First-principles data

formula; symmetry; method; resistivity at room temperature with current parallel to a [micro-ohm cm]; c-axis resistivity at room temperature [micro-ohm cm]
HoNiAl; P-62m; r2SCAN meta-GGA; 61; 24
HfNiCuSi2; I-4m2; PBEsol with spin–orbit coupling; 12; 12